DFT results

Task: estimate the HSE06+SOC result for n-type carriers in α-Ta₂C [P-3m1].
Answer: Seebeck coefficient at 900 K (doping 1e+18 per cm³) -78 μV/K, Seebeck coefficient at 900 K (doping 1e+19 per cm³) -78 μV/K, Seebeck coefficient at 900 K (doping 1e+20 per cm³) -77 μV/K and Seebeck coefficient at 900 K (doping 1e+21 per cm³) -72 μV/K

Task: estimate the r2SCAN+SOC result for holes in ScInF₄ [C2/c].
Answer: Seebeck coefficient at 900 K (doping 1e+18 per cm³) 694 μV/K, Seebeck coefficient at 900 K (doping 1e+19 per cm³) 496 μV/K, Seebeck coefficient at 900 K (doping 1e+20 per cm³) 300 μV/K and Seebeck coefficient at 900 K (doping 1e+21 per cm³) 117 μV/K

Q: What does HSE06+SOC give for holes in La₄Ge₃ [I-43d]?
A: The Seebeck coefficient at 900 K (doping 1e+18 per cm³) is 36 μV/K, the Seebeck coefficient at 900 K (doping 1e+19 per cm³) is 41 μV/K, the Seebeck coefficient at 900 K (doping 1e+20 per cm³) is 75 μV/K and the Seebeck coefficient at 900 K (doping 1e+21 per cm³) is 59 μV/K.

Q: What does r2SCAN+SOC give for n-type carriers in CdAlCl₄ [P-1]?
A: The Seebeck coefficient at 900 K (doping 1e+18 per cm³) is -620 μV/K, the Seebeck coefficient at 900 K (doping 1e+19 per cm³) is -423 μV/K, the Seebeck coefficient at 900 K (doping 1e+20 per cm³) is -230 μV/K and the Seebeck coefficient at 900 K (doping 1e+21 per cm³) is -63 μV/K.

Task: estimate the r2SCAN+SOC result for n-type carriers in BaCuScTeSe₂ [Cmcm] (remark: The undoped crystal's own electrons and holes change the coefficient by 10 μV/K or more up to 10¹⁸ per cm³ at 600 K and up to 10¹⁹ at 900 K, and the second set's often at heavier doping and lower temperature too. Those values, of which some even have their sign reversed, hang on the gap, and on giving electrons and holes the same relaxation time. r2SCAN usually makes a gap too narrow. HSE06 gives these bands a gap of 0.93 eV).
Answer: Seebeck coefficient at 900 K (doping 1e+18 per cm³) 21 μV/K, Seebeck coefficient at 900 K (doping 1e+19 per cm³) -276 μV/K, Seebeck coefficient at 900 K (doping 1e+20 per cm³) -242 μV/K and Seebeck coefficient at 900 K (doping 1e+21 per cm³) -93 μV/K

Q: What does r2SCAN+SOC give for electrons in perovskite KZnF3 [Pm-3m]?
A: The Seebeck coefficient at 900 K (doping 1e+18 per cm³) is -537 μV/K, the Seebeck coefficient at 900 K (doping 1e+19 per cm³) is -340 μV/K and the Seebeck coefficient at 900 K (doping 1e+20 per cm³) is -157 μV/K.

Q: What does r2SCAN+SOC give for holes in PbSe [Cmcm] (remark: The undoped crystal's own electrons and holes change the coefficient by 10 μV/K or more up to 10¹⁹ per cm³ at 900 K, and the second set's often at heavier doping and lower temperature too. Those values hang on the gap, and on giving electrons and holes the same relaxation time. r2SCAN usually makes a gap too narrow. HSE06 gives these bands a gap of 0.88 eV)?
A: The Seebeck coefficient at 900 K (doping 1e+18 per cm³) is 192 μV/K, the Seebeck coefficient at 900 K (doping 1e+19 per cm³) is 443 μV/K, the Seebeck coefficient at 900 K (doping 1e+20 per cm³) is 275 μV/K and the Seebeck coefficient at 900 K (doping 1e+21 per cm³) is 129 μV/K.

Task: estimate the r2SCAN+SOC result for electrons in TlDySe2 [R-3m].
Answer: Seebeck coefficient at 900 K (doping 1e+18 per cm³) -795 μV/K, Seebeck coefficient at 900 K (doping 1e+19 per cm³) -599 μV/K, Seebeck coefficient at 900 K (doping 1e+20 per cm³) -401 μV/K and Seebeck coefficient at 900 K (doping 1e+21 per cm³) -209 μV/K

Q: What does r2SCAN+SOC give for holes in ordered RuSb₀.₅As₁.₅ [Pm] (remark: The undoped crystal's own electrons and holes change the coefficient by 10 μV/K or more up to 10¹⁹ per cm³ at 600 K and up to 10²⁰ at 900 K, and the second set's often at heavier doping and lower temperature too. Those values hang on the gap, and on giving electrons and holes the same relaxation time. r2SCAN usually makes a gap too narrow. HSE06 gives these bands a gap of 0.64 eV)?
A: The Seebeck coefficient at 900 K (doping 1e+18 per cm³) is 35 μV/K, the Seebeck coefficient at 900 K (doping 1e+19 per cm³) is 74 μV/K, the Seebeck coefficient at 900 K (doping 1e+20 per cm³) is 255 μV/K and the Seebeck coefficient at 900 K (doping 1e+21 per cm³) is 162 μV/K.

Task: estimate the HSE06+SOC result for n-type carriers in ordered Mg₀.₅Zn₀.₅Te [R3m].
Answer: Seebeck coefficient at 900 K (doping 1e+18 per cm³) -401 μV/K, Seebeck coefficient at 900 K (doping 1e+19 per cm³) -214 μV/K and Seebeck coefficient at 900 K (doping 1e+20 per cm³) -90 μV/K

Task: estimate the HSE06+SOC result for n-type carriers in BaTiV₂O₈ [P-3m1].
Answer: Seebeck coefficient at 900 K (doping 1e+18 per cm³) -741 μV/K, Seebeck coefficient at 900 K (doping 1e+19 per cm³) -543 μV/K, Seebeck coefficient at 900 K (doping 1e+20 per cm³) -346 μV/K and Seebeck coefficient at 900 K (doping 1e+21 per cm³) -159 μV/K

Task: estimate the r2SCAN+SOC result for electrons in PdPt3Se8 [R-3m] (remark: The undoped crystal's own electrons and holes change the coefficient by 10 μV/K or more up to 10²⁰ per cm³ at 300 K, up to 10²⁰ at 600 K and up to 10²⁰ at 900 K, and the second set's often at heavier doping and lower temperature too. Those values hang on the overlap, and on giving electrons and holes the same relaxation time. r2SCAN can close a real gap. HSE06 gives these bands a gap of 0.06 eV).
Answer: Seebeck coefficient at 900 K (doping 1e+18 per cm³) -35 μV/K, Seebeck coefficient at 900 K (doping 1e+19 per cm³) -38 μV/K, Seebeck coefficient at 900 K (doping 1e+20 per cm³) -58 μV/K and Seebeck coefficient at 900 K (doping 1e+21 per cm³) -82 μV/K

Task: estimate the r2SCAN+SOC result for holes in Sr₂GeTe₂S₂ [P2₁/m] (remark: The undoped crystal's own electrons and holes change the coefficient by 10 μV/K or more up to 10¹⁸ per cm³ at 600 K and up to 10¹⁹ at 900 K, and the second set's often at heavier doping and lower temperature too. Those values hang on the gap, and on giving electrons and holes the same relaxation time. r2SCAN usually makes a gap too narrow. HSE06 gives these bands a gap of 0.99 eV).
Answer: Seebeck coefficient at 900 K (doping 1e+19 per cm³) 342 μV/K, Seebeck coefficient at 900 K (doping 1e+20 per cm³) 191 μV/K and Seebeck coefficient at 900 K (doping 1e+21 per cm³) 60 μV/K

Task: estimate the r2SCAN+SOC result for holes in Cu2CdSnTeSe3 [Cm] (remark: The undoped crystal's own electrons and holes change the coefficient by 10 μV/K or more up to 10¹⁹ per cm³ at 300 K, up to 10²⁰ at 600 K and up to 10²⁰ at 900 K, and the second set's often at heavier doping and lower temperature too. Those values, of which some even have their sign reversed, hang on the gap, and on giving electrons and holes the same relaxation time. r2SCAN usually makes a gap too narrow. HSE06 gives these bands a gap of 0.53 eV).
Answer: Seebeck coefficient at 900 K (doping 1e+18 per cm³) -67 μV/K, Seebeck coefficient at 900 K (doping 1e+19 per cm³) -34 μV/K, Seebeck coefficient at 900 K (doping 1e+20 per cm³) 194 μV/K and Seebeck coefficient at 900 K (doping 1e+21 per cm³) 142 μV/K

Q: What does r2SCAN+SOC give for holes in C8H10CdK2N2 [C2/c]?
A: The Seebeck coefficient at 900 K (doping 1e+18 per cm³) is 743 μV/K, the Seebeck coefficient at 900 K (doping 1e+19 per cm³) is 544 μV/K, the Seebeck coefficient at 900 K (doping 1e+20 per cm³) is 346 μV/K and the Seebeck coefficient at 900 K (doping 1e+21 per cm³) is 147 μV/K.

Task: estimate the r2SCAN+SOC result for holes in CdBeSe2 [Pna21].
Answer: Seebeck coefficient at 900 K (doping 1e+18 per cm³) 660 μV/K, Seebeck coefficient at 900 K (doping 1e+19 per cm³) 463 μV/K, Seebeck coefficient at 900 K (doping 1e+20 per cm³) 271 μV/K and Seebeck coefficient at 900 K (doping 1e+21 per cm³) 107 μV/K

Task: estimate the HSE06+SOC result for holes in Ca₂MgMoN₄ [Pmn2₁].
Answer: Seebeck coefficient at 900 K (doping 1e+18 per cm³) 782 μV/K, Seebeck coefficient at 900 K (doping 1e+19 per cm³) 584 μV/K, Seebeck coefficient at 900 K (doping 1e+20 per cm³) 386 μV/K and Seebeck coefficient at 900 K (doping 1e+21 per cm³) 196 μV/K

Task: estimate the HSE06+SOC result for holes in Sr₂PtTiO₆ [I4/m].
Answer: Seebeck coefficient at 900 K (doping 1e+18 per cm³) 821 μV/K, Seebeck coefficient at 900 K (doping 1e+19 per cm³) 623 μV/K, Seebeck coefficient at 900 K (doping 1e+20 per cm³) 424 μV/K and Seebeck coefficient at 900 K (doping 1e+21 per cm³) 227 μV/K

Q: What does r2SCAN+SOC give for holes in CaGa₂As₂ [P6₃/mmc] (remark: The undoped crystal's own electrons and holes change the coefficient by 10 μV/K or more up to 10¹⁸ per cm³ at 600 K and up to 10¹⁹ at 900 K, and the second set's often at heavier doping and lower temperature too. Those values hang on the gap, and on giving electrons and holes the same relaxation time. r2SCAN usually makes a gap too narrow. HSE06 gives these bands a gap of 0.47 eV)?
A: The Seebeck coefficient at 900 K (doping 1e+18 per cm³) is 25 μV/K, the Seebeck coefficient at 900 K (doping 1e+19 per cm³) is 145 μV/K and the Seebeck coefficient at 900 K (doping 1e+20 per cm³) is 95 μV/K.

Task: estimate the HSE06+SOC result for holes in Sn2(PO4)Cl [Ama2].
Answer: Seebeck coefficient at 900 K (doping 1e+18 per cm³) 676 μV/K, Seebeck coefficient at 900 K (doping 1e+19 per cm³) 478 μV/K, Seebeck coefficient at 900 K (doping 1e+20 per cm³) 289 μV/K and Seebeck coefficient at 900 K (doping 1e+21 per cm³) 126 μV/K

Task: estimate the r2SCAN+SOC result for holes in Zr₂Ni₂InBi [I-42d] (remark: The undoped crystal's own electrons and holes change the coefficient by 10 μV/K or more up to 10¹⁹ per cm³ at 600 K and up to 10²⁰ at 900 K, and the second set's often at heavier doping and lower temperature too. Those values, of which some even have their sign reversed, hang on the gap, and on giving electrons and holes the same relaxation time. HSE06 gives these bands a gap of 0.50 eV).
Answer: Seebeck coefficient at 900 K (doping 1e+18 per cm³) -151 μV/K, Seebeck coefficient at 900 K (doping 1e+19 per cm³) -55 μV/K, Seebeck coefficient at 900 K (doping 1e+20 per cm³) 313 μV/K and Seebeck coefficient at 900 K (doping 1e+21 per cm³) 182 μV/K

Q: What does HSE06+SOC give for holes in InSbTe₂ [R3m]?
A: The Seebeck coefficient at 900 K (doping 1e+19 per cm³) is 13 μV/K, the Seebeck coefficient at 900 K (doping 1e+20 per cm³) is 87 μV/K and the Seebeck coefficient at 900 K (doping 1e+21 per cm³) is 78 μV/K.

Task: estimate the r2SCAN+SOC result for holes in Ta₂PdSe₂S₄ [C2/m] (remark: The undoped crystal's own electrons and holes change the coefficient by 10 μV/K or more up to 10²⁰ per cm³ at 300 K, up to 10²⁰ at 600 K and up to 10²¹ at 900 K, and the second set's often at heavier doping and lower temperature too. Those values, of which some even have their sign reversed, hang on the overlap, and on giving electrons and holes the same relaxation time. r2SCAN can close a real gap. HSE06 gives these bands no gap).
Answer: Seebeck coefficient at 900 K (doping 1e+18 per cm³) -21 μV/K, Seebeck coefficient at 900 K (doping 1e+19 per cm³) -21 μV/K, Seebeck coefficient at 900 K (doping 1e+20 per cm³) -20 μV/K and Seebeck coefficient at 900 K (doping 1e+21 per cm³) -2 μV/K

Task: estimate the r2SCAN+SOC result for holes in CsSnSe3 [P-1] (remark: The undoped crystal's own electrons and holes change the coefficient by 10 μV/K or more up to 10¹⁸ per cm³ at 900 K, and the second set's often at heavier doping and lower temperature too. Those values hang on the gap, and on giving electrons and holes the same relaxation time. r2SCAN usually makes a gap too narrow. HSE06 gives these bands a gap of 1.89 eV).
Answer: Seebeck coefficient at 900 K (doping 1e+18 per cm³) 735 μV/K, Seebeck coefficient at 900 K (doping 1e+19 per cm³) 562 μV/K, Seebeck coefficient at 900 K (doping 1e+20 per cm³) 365 μV/K and Seebeck coefficient at 900 K (doping 1e+21 per cm³) 176 μV/K

Task: estimate the r2SCAN+SOC result for n-type carriers in orthorhombic CdP₂.
Answer: Seebeck coefficient at 900 K (doping 1e+18 per cm³) -689 μV/K, Seebeck coefficient at 900 K (doping 1e+19 per cm³) -491 μV/K, Seebeck coefficient at 900 K (doping 1e+20 per cm³) -295 μV/K and Seebeck coefficient at 900 K (doping 1e+21 per cm³) -117 μV/K

Q: What does r2SCAN+SOC give for n-type carriers in SrBr₂ [Pnma]?
A: The Seebeck coefficient at 900 K (doping 1e+18 per cm³) is -568 μV/K, the Seebeck coefficient at 900 K (doping 1e+19 per cm³) is -374 μV/K, the Seebeck coefficient at 900 K (doping 1e+20 per cm³) is -215 μV/K and the Seebeck coefficient at 900 K (doping 1e+21 per cm³) is -130 μV/K.

Q: What does r2SCAN+SOC give for electrons in YScO3 [Pnma]?
A: The Seebeck coefficient at 900 K (doping 1e+18 per cm³) is -862 μV/K, the Seebeck coefficient at 900 K (doping 1e+19 per cm³) is -663 μV/K, the Seebeck coefficient at 900 K (doping 1e+20 per cm³) is -465 μV/K and the Seebeck coefficient at 900 K (doping 1e+21 per cm³) is -269 μV/K.

Q: What does HSE06+SOC give for n-type carriers in Na₂P₂S₆ [P2₁/m]?
A: The Seebeck coefficient at 900 K (doping 1e+18 per cm³) is -751 μV/K, the Seebeck coefficient at 900 K (doping 1e+19 per cm³) is -552 μV/K, the Seebeck coefficient at 900 K (doping 1e+20 per cm³) is -354 μV/K and the Seebeck coefficient at 900 K (doping 1e+21 per cm³) is -155 μV/K.

Task: estimate the HSE06+SOC result for n-type carriers in Ga₄GeSb₂Se [I-42m].
Answer: Seebeck coefficient at 900 K (doping 1e+18 per cm³) -362 μV/K, Seebeck coefficient at 900 K (doping 1e+19 per cm³) -286 μV/K and Seebeck coefficient at 900 K (doping 1e+20 per cm³) -131 μV/K

Q: What does HSE06+SOC give for electrons in LiSO3F [C2/m]?
A: The Seebeck coefficient at 900 K (doping 1e+18 per cm³) is -577 μV/K, the Seebeck coefficient at 900 K (doping 1e+19 per cm³) is -380 μV/K and the Seebeck coefficient at 900 K (doping 1e+20 per cm³) is -192 μV/K.

Task: estimate the r2SCAN+SOC result for holes in ZrGe₂F₈ [C2/m].
Answer: Seebeck coefficient at 900 K (doping 1e+18 per cm³) 806 μV/K, Seebeck coefficient at 900 K (doping 1e+19 per cm³) 608 μV/K, Seebeck coefficient at 900 K (doping 1e+20 per cm³) 409 μV/K and Seebeck coefficient at 900 K (doping 1e+21 per cm³) 210 μV/K

Q: What does HSE06+SOC give for n-type carriers in Sn(SeO₃)₂ [P2₁/c]?
A: The Seebeck coefficient at 900 K (doping 1e+18 per cm³) is -693 μV/K, the Seebeck coefficient at 900 K (doping 1e+19 per cm³) is -495 μV/K, the Seebeck coefficient at 900 K (doping 1e+20 per cm³) is -298 μV/K and the Seebeck coefficient at 900 K (doping 1e+21 per cm³) is -114 μV/K.